Calculated properties

At the MEAM (force field) level, Mn3Fe4Co (P2/m) shows a cell volume of 94.58 Å³, a number of atoms in the cell of 8 and a volume per atom of 11.82 Å³.